Computed values

1. Ba6AgAu5 (Immm): DFT (r2SCAN) plasma frequency 4.76 eV, rms Fermi velocity 5.82 ×10⁵ m/s, resistivity times mean free path 13.3 ×10⁻¹⁶ Ω m², lowest plasma frequency 4.73 eV, highest plasma frequency 4.81 eV, resistivity times mean free path along best axis 12.9 ×10⁻¹⁶ Ω m²
2. orthorhombic Fe₃GeC (#63): DFT (r2SCAN) plasma frequency 2.06 eV, rms Fermi velocity 2.19 ×10⁵ m/s, resistivity times mean free path 27.1 ×10⁻¹⁶ Ω m², lowest plasma frequency 1.08 eV, highest plasma frequency 2.89 eV, resistivity times mean free path along best axis 13.8 ×10⁻¹⁶ Ω m²
3. tetragonal Pb₃PtBa (#107): DFT (r2SCAN) plasma frequency 4.10 eV, rms Fermi velocity 7.25 ×10⁵ m/s, resistivity times mean free path 22.2 ×10⁻¹⁶ Ω m², lowest plasma frequency 3.34 eV, highest plasma frequency 4.43 eV, resistivity times mean free path along best axis 19.7 ×10⁻¹⁶ Ω m²
4. Mg3Ru2Ga3 (P-62m): DFT (r2SCAN) plasma frequency 4.12 eV, rms Fermi velocity 4.59 ×10⁵ m/s, resistivity times mean free path 14.2 ×10⁻¹⁶ Ω m², lowest plasma frequency 3.97 eV, highest plasma frequency 4.40 eV, resistivity times mean free path along best axis 11.8 ×10⁻¹⁶ Ω m²
5. tetragonal Zn₅Pt₂Rh (#139): DFT (r2SCAN) plasma frequency 5.79 eV, rms Fermi velocity 8.55 ×10⁵ m/s, resistivity times mean free path 13.1 ×10⁻¹⁶ Ω m², lowest plasma frequency 5.59 eV, highest plasma frequency 5.89 eV, resistivity times mean free path along best axis 12.9 ×10⁻¹⁶ Ω m²
6. MnIr5 (Amm2): DFT (r2SCAN) plasma frequency 4.61 eV, rms Fermi velocity 3.53 ×10⁵ m/s, resistivity times mean free path 8.85 ×10⁻¹⁶ Ω m², lowest plasma frequency 3.60 eV, highest plasma frequency 5.42 eV, resistivity times mean free path along best axis 7.09 ×10⁻¹⁶ Ω m²
7. orthorhombic Mg₃Ca₅ (#65): DFT (r2SCAN) plasma frequency 3.29 eV, rms Fermi velocity 3.91 ×10⁵ m/s, resistivity times mean free path 19.6 ×10⁻¹⁶ Ω m², lowest plasma frequency 3.08 eV, highest plasma frequency 3.45 eV, resistivity times mean free path along best axis 18.0 ×10⁻¹⁶ Ω m²
8. orthorhombic InY₂ (#62): DFT (r2SCAN) plasma frequency 1.57 eV, rms Fermi velocity 1.93 ×10⁵ m/s, resistivity times mean free path 42.6 ×10⁻¹⁶ Ω m², lowest plasma frequency 1.46 eV, highest plasma frequency 1.69 eV, resistivity times mean free path along best axis 35.7 ×10⁻¹⁶ Ω m²
9. cubic Ni₄Ag₃SrO₁₂ (#204): r²SCAN+U plasma frequency 2.36 eV, rms Fermi velocity 2.78 ×10⁵ m/s, resistivity times mean free path 31.8 ×10⁻¹⁶ Ω m², spin polarisation of current 100 %
10. tetragonal RuMn₃Y₂Ge₄ (#115): DFT (r2SCAN) plasma frequency 1.03 eV, rms Fermi velocity 1.68 ×10⁵ m/s, resistivity times mean free path 94.5 ×10⁻¹⁶ Ω m², lowest plasma frequency 0.87 eV, highest plasma frequency 1.10 eV, resistivity times mean free path along best axis 86.0 ×10⁻¹⁶ Ω m²
11. Sc6RhSe2 (P-62m): DFT (r2SCAN) plasma frequency 1.91 eV, rms Fermi velocity 1.87 ×10⁵ m/s, resistivity times mean free path 27.6 ×10⁻¹⁶ Ω m², lowest plasma frequency 1.43 eV, highest plasma frequency 2.61 eV, resistivity times mean free path along best axis 15.6 ×10⁻¹⁶ Ω m²
12. monoclinic Ni₄CoW (#12): DFT (r2SCAN) plasma frequency 3.00 eV, rms Fermi velocity 2.52 ×10⁵ m/s, resistivity times mean free path 15.9 ×10⁻¹⁶ Ω m², lowest plasma frequency 2.75 eV, highest plasma frequency 3.22 eV, resistivity times mean free path along best axis 13.3 ×10⁻¹⁶ Ω m²
13. CaNiSn2 (P21/m): DFT (r2SCAN) plasma frequency 4.59 eV, rms Fermi velocity 6.70 ×10⁵ m/s, resistivity times mean free path 16.1 ×10⁻¹⁶ Ω m², lowest plasma frequency 4.22 eV, highest plasma frequency 4.91 eV, resistivity times mean free path along best axis 13.7 ×10⁻¹⁶ Ω m²
14. tetragonal GaMgBa₆ (#139): DFT (r2SCAN) plasma frequency 1.33 eV, rms Fermi velocity 2.41 ×10⁵ m/s, resistivity times mean free path 72.9 ×10⁻¹⁶ Ω m², lowest plasma frequency 0.54 eV, highest plasma frequency 1.59 eV, resistivity times mean free path along best axis 52.7 ×10⁻¹⁶ Ω m²
15. orthorhombic PtPd₆Sc₂ (#69): DFT (r2SCAN) plasma frequency 4.48 eV, rms Fermi velocity 5.29 ×10⁵ m/s, resistivity times mean free path 14.3 ×10⁻¹⁶ Ω m², lowest plasma frequency 4.08 eV, highest plasma frequency 4.95 eV, resistivity times mean free path along best axis 12.2 ×10⁻¹⁶ Ω m²
16. rhombohedral Ni₂S₃ (#148): DFT (r2SCAN) plasma frequency 1.59 eV, rms Fermi velocity 2.17 ×10⁵ m/s, resistivity times mean free path 45.1 ×10⁻¹⁶ Ω m², lowest plasma frequency 1.49 eV, highest plasma frequency 1.76 eV, resistivity times mean free path along best axis 37.3 ×10⁻¹⁶ Ω m²
17. monoclinic Np₂O₄F (#12): r²SCAN+U plasma frequency 1.87 eV, rms Fermi velocity 3.55 ×10⁵ m/s, resistivity times mean free path 50.0 ×10⁻¹⁶ Ω m², lowest plasma frequency 0.00 eV, highest plasma frequency 3.22 eV, resistivity times mean free path along best axis 16.8 ×10⁻¹⁶ Ω m²
18. cubic HgSc₃O (#221): DFT (r2SCAN) plasma frequency 2.97 eV, rms Fermi velocity 3.61 ×10⁵ m/s, resistivity times mean free path 20.2 ×10⁻¹⁶ Ω m²
19. monoclinic IrY₄Cl₅ (#12): r²SCAN+rVV10 plasma frequency 1.37 eV, rms Fermi velocity 2.35 ×10⁵ m/s, resistivity times mean free path 71.5 ×10⁻¹⁶ Ω m², lowest plasma frequency 0.65 eV, highest plasma frequency 2.08 eV, resistivity times mean free path along best axis 36.6 ×10⁻¹⁶ Ω m²
20. triclinic SnCdGeAsP (#1): DFT (r2SCAN) plasma frequency 0.57 eV, rms Fermi velocity 2.81 ×10⁵ m/s, resistivity times mean free path 453 ×10⁻¹⁶ Ω m², lowest plasma frequency 0.45 eV, highest plasma frequency 0.68 eV, resistivity times mean free path along best axis 325 ×10⁻¹⁶ Ω m²
21. cubic Al₂₀Ti₂Y (#227): DFT (r2SCAN) plasma frequency 2.93 eV, rms Fermi velocity 4.49 ×10⁵ m/s, resistivity times mean free path 29.1 ×10⁻¹⁶ Ω m²
22. monoclinic Zn₂Mg₅ (#15): DFT (r2SCAN) plasma frequency 5.07 eV, rms Fermi velocity 7.59 ×10⁵ m/s, resistivity times mean free path 15.8 ×10⁻¹⁶ Ω m², lowest plasma frequency 4.81 eV, highest plasma frequency 5.38 eV, resistivity times mean free path along best axis 14.4 ×10⁻¹⁶ Ω m²
23. tetragonal Sc₄PS₃ (#139): DFT (r2SCAN) plasma frequency 5.05 eV, rms Fermi velocity 6.65 ×10⁵ m/s, resistivity times mean free path 13.5 ×10⁻¹⁶ Ω m², lowest plasma frequency 3.20 eV, highest plasma frequency 5.75 eV, resistivity times mean free path along best axis 10.5 ×10⁻¹⁶ Ω m²
24. La8GeP3Te4 (R-3m): r²SCAN+rVV10 plasma frequency 3.31 eV, rms Fermi velocity 5.68 ×10⁵ m/s, resistivity times mean free path 26.4 ×10⁻¹⁶ Ω m², lowest plasma frequency 2.76 eV, highest plasma frequency 3.55 eV, resistivity times mean free path along best axis 23.3 ×10⁻¹⁶ Ω m²
25. orthorhombic Zn₁₀Cu₂La (#69): DFT (r2SCAN) plasma frequency 4.98 eV, rms Fermi velocity 6.98 ×10⁵ m/s, resistivity times mean free path 15.3 ×10⁻¹⁶ Ω m², lowest plasma frequency 4.39 eV, highest plasma frequency 5.73 eV, resistivity times mean free path along best axis 12.7 ×10⁻¹⁶ Ω m²
26. orthorhombic Au₃Ca₂ (#63): DFT (r2SCAN) plasma frequency 4.44 eV, rms Fermi velocity 6.96 ×10⁵ m/s, resistivity times mean free path 18.5 ×10⁻¹⁶ Ω m², lowest plasma frequency 4.06 eV, highest plasma frequency 4.80 eV, resistivity times mean free path along best axis 16.3 ×10⁻¹⁶ Ω m²
27. monoclinic Ag₆PdY₂ (#12): DFT (r2SCAN) plasma frequency 4.43 eV, rms Fermi velocity 6.29 ×10⁵ m/s, resistivity times mean free path 16.6 ×10⁻¹⁶ Ω m², lowest plasma frequency 4.10 eV, highest plasma frequency 4.64 eV, resistivity times mean free path along best axis 15.8 ×10⁻¹⁶ Ω m²
28. cubic ZnRhFeNb (#216): DFT (r2SCAN) plasma frequency 2.22 eV, rms Fermi velocity 2.29 ×10⁵ m/s, resistivity times mean free path 24.9 ×10⁻¹⁶ Ω m²
29. tetragonal Ti₂P (#139): DFT (r2SCAN) plasma frequency 3.76 eV, rms Fermi velocity 3.86 ×10⁵ m/s, resistivity times mean free path 14.1 ×10⁻¹⁶ Ω m², lowest plasma frequency 2.50 eV, highest plasma frequency 4.26 eV, resistivity times mean free path along best axis 11.2 ×10⁻¹⁶ Ω m²
30. orthorhombic Ga₃CuZr₂ (#69): DFT (r2SCAN) plasma frequency 3.29 eV, rms Fermi velocity 4.39 ×10⁵ m/s, resistivity times mean free path 21.7 ×10⁻¹⁶ Ω m², lowest plasma frequency 2.47 eV, highest plasma frequency 4.40 eV, resistivity times mean free path along best axis 13.5 ×10⁻¹⁶ Ω m²
31. tetragonal Rh₈V (#139): DFT (r2SCAN) plasma frequency 5.10 eV, rms Fermi velocity 3.83 ×10⁵ m/s, resistivity times mean free path 8.10 ×10⁻¹⁶ Ω m², lowest plasma frequency 4.80 eV, highest plasma frequency 5.65 eV, resistivity times mean free path along best axis 6.49 ×10⁻¹⁶ Ω m²
32. orthorhombic In₂ZnAu (#38): DFT (r2SCAN) plasma frequency 8.10 eV, rms Fermi velocity 13.2 ×10⁵ m/s, resistivity times mean free path 10.2 ×10⁻¹⁶ Ω m², lowest plasma frequency 7.48 eV, highest plasma frequency 8.41 eV, resistivity times mean free path along best axis 9.27 ×10⁻¹⁶ Ω m²